DFT results

We ran BLYP+U on CoIr3Sb4Te4 (R3) and found that its unit cell volume (hexagonal axes) is 866.2 Å³ and its number of formula units Z is 3.